First-principles data

Task: estimate the r2SCAN+rVV10 result for InAlS3 (space group Cmc21).
Answer: modulus of rigidity 21.7 GPa, E 56.3 GPa, Poisson's ratio 0.30, crystallographic density Dx 3.78 g/cm^3, incompressibility K 38.0 GPa and universal elastic anisotropy index 4.0

Task: estimate the r²SCAN result for Al2SbP (space group I-42d).
Answer: Kurtz–Perry effective second-harmonic generation coefficient dKP 24.4 pm/V, max. d_SHG (all polarizations parallel) 33.4 pm/V and Miller's rule coefficient Δ 0.047 pm/V